Simulation summary

tetragonal CoCu₂SiSe₄ [I-42m]
functional: r2SCAN meta-GGA
remark: not the ground state
unit cell volume: 332.1 Å³
number of formula units Z: 2

tetragonal Ir₄Pt₂NiRhAl₄ [I4mm]
functional: r2SCAN meta-GGA
conventional cell volume: 327.5 Å³
number of atoms in the cell: 24

tetragonal Cs₂KMoBrCl₅ [I4mm]
functional: MACE-MPA-0+D3(BJ) (machine-learned potential)
volume of the conventional unit cell (Z = 2): 652.7 Å³
volume per atom: 32.63 Å³

B11 ZrAg [P4/nmm]
functional: PBE+D3
volume of the conventional unit cell (4 atoms): 77.84 Å³
volume per atom: 19.46 Å³